Computed values

Zr4N4AtI3 (space group Fmm2); PET-MAD-S 1.6+D3(BJ) (machine-learned potential); conventional cell volume: 1171 Å³; number of atoms in the cell: 48
SnSrN2 (space group R-3m); r2SCAN+rVV10; unit cell volume (hexagonal axes): 171.7 Å³; number of atoms in the cell: 12
Al2GaN2As (space group Imm2); PET-OMat-S (machine-learned potential); unit cell volume (Z = 2): 169.0 Å³
simple cubic Bi; PBEsol+D3(BJ); unit cell volume (1 atom): 32.05 Å³
Sr2TaTiNi2As4 (space group C222); SCAN+rVV10; volume of the conventional unit cell: 401.2 Å³; number of atoms in the cell: 20
Sc2Se (space group Pnma); PBEsol; cell volume V: 236.6 Å³; number of atoms in the cell: 12
MgIn (space group Pm-3m); LDA; unit cell volume (2 atoms): 43.59 Å³; volume per atom: 21.80 Å³
Mg4Ga2Sn3 (space group P-1); r2SCAN; unit-cell volume: 204.0 Å³; number of formula units Z: 1; volume per atom: 22.67 Å³
Cu4Y3Ge4 (space group Immm); r2SCAN; unit-cell volume (Z = 2): 384.8 Å³
Ga3Fe7 (space group C2/m); r2SCAN; unit-cell volume (40 atoms): 494.0 Å³; volume per atom: 12.35 Å³
In3PS3 (space group Pmn21); r2SCAN+rVV10; volume of the conventional unit cell (14 atoms): 367.2 Å³
VIn3F6 (space group Pnnm); r2SCAN+U; unit-cell volume: 365.8 Å³; number of formula units Z: 2
Mo5V3 (space group Im-3m); LDA; volume of the unit cell: 224.6 Å³; number of formula units Z: 2
rhombohedral NaAsF6; PBE+D4; cell volume (hexagonal axes): 308.2 Å³; number of atoms in the cell: 24
NbSiAs (space group P4/nmm); SG4; unit-cell volume: 94.49 Å³; number of atoms in the cell: 6
GdKO2 (space group R-3m); r2SCAN+rVV10; volume of the unit cell (hexagonal axes, 12 atoms): 196.8 Å³; volume per atom: 16.40 Å³
Al3Ag (space group P63/mmc); PBEsol; volume of the conventional unit cell (8 atoms): 142.6 Å³
AlNb2Mo3 (space group P2/m); HSEsol; unit cell volume: 94.47 Å³; number of formula units Z: 1
BrF5 (space group Pnma); r2SCAN+rVV10; conventional cell volume: 339.6 Å³; number of formula units Z: 4
Ag (space group R-3m); PET-MAD-S 1.6 (machine-learned potential); conventional cell volume (hexagonal axes): 157.2 Å³; number of atoms in the cell: 9; volume per atom: 17.46 Å³
Al2InP3 (space group Cmc21); r2SCAN+rVV10; unit-cell volume: 525.8 Å³; number of atoms in the cell: 24; volume per atom: 21.91 Å³
BaZnSb2 (space group P21/m); PBEsol; unit cell volume (Z = 2): 232.3 Å³
La2MgCaO5 (space group Immm); PBEsol; conventional cell volume (18 atoms): 261.2 Å³; volume per atom: 14.51 Å³
AlGaNAs (space group P3m1); PBE; cell volume (Z = 1): 66.95 Å³